Calculated properties

r2SCAN+rVV10 gives intermetallic Sc2RuRh in Fm-3m, No. 225 a bulk modulus of 157 GPa.